B-type Nd2O3 (C2/m) | GGA-PBEsol | cell volume (Z = 6) 463.5 Å³
MgPb4SSe4 (I4/m) | r²SCAN | unit cell volume (Z = 2) 546.4 Å³
CuAgO (Cmme) | MACE-MPA-0 (machine-learned potential) | cell volume V (Z = 4) 189.2 Å³ | volume per atom 15.77 Å³
Mn5Fe2Ni3 (P4/mmm) | MEAM (force field) | cell volume V (Z = 1) 118.2 Å³ | volume per atom 11.82 Å³
ilmenite LiNbO3 | GGA-PBE | conventional cell volume (hexagonal axes, 30 atoms) 344.3 Å³
Sr2YCu2CoO7 (Fmmm) | r2SCAN+U | volume of the conventional unit cell (Z = 8) 1347 Å³
ZrCrAs (Pnma) | HISS | conventional cell volume (Z = 4) 206.1 Å³ | volume per atom 17.18 Å³
TaNbMo2 (Cmm2) | GGA-PBEsol | unit cell volume 130.9 Å³ | number of formula units Z 2
Ti4CoNiAl5 (Pm) | CHGNet 0.3.0 (machine-learned potential) | volume of the unit cell (Z = 1) 171.2 Å³ | volume per atom 15.57 Å³
Ba2LaSbO6 (C2/m) | r²SCAN | volume of the conventional unit cell 323.2 Å³ | number of atoms in the cell 20
Cu2CdSiTe2S2 (Fmm2) | GGA-PBEsol | volume of the conventional unit cell 725.8 Å³ | number of atoms in the cell 32
MoAl2 (I4/mmm) | r²SCAN | cell volume V 90.90 Å³ | number of formula units Z 2 | volume per atom 15.15 Å³
YAgSe2 (P-421m) | r²SCAN | volume of the unit cell (Z = 2) 196.8 Å³ | volume per atom 24.60 Å³
Rb2AgCl7 (C2/m) | GGA-PBEsol | unit cell volume 585.0 Å³ | number of formula units Z 2
ScPS4 (P-1) | r2SCAN+rVV10 | cell volume (Z = 2) 263.5 Å³
HgPuI3 (P-1) | r2SCAN+rVV10 | unit cell volume (10 atoms) 468.3 Å³
Ti2CSi (P63/mmc) | HSE12 | volume of the conventional unit cell 100.7 Å³ | number of formula units Z 2
SnHfSiGeO7 (P1) | GGA-PBEsol | conventional cell volume 144.4 Å³ | number of atoms in the cell 11 | volume per atom 13.12 Å³
MoSi2-type Cr2Al | mBEEF | cell volume V 72.71 Å³ | number of atoms in the cell 6 | volume per atom 12.12 Å³
Mg4InBi (P4/mmm) | r²SCAN | unit-cell volume (6 atoms) 160.8 Å³ | volume per atom 26.80 Å³
AgCuFeCrO4 (Pmm2) | r2SCAN+U | cell volume (Z = 2) 187.2 Å³
Hg3Ge17 (Fd-3m) | r2SCAN+rVV10 | cell volume 3603 Å³ | number of atoms in the cell 160
Ba3C11O2 (C2/m) | r²SCAN | volume of the conventional unit cell (Z = 4) 1006 Å³
MoRu2 (Fd-3m) | GGA-PBE | unit cell volume (Z = 8) 360.1 Å³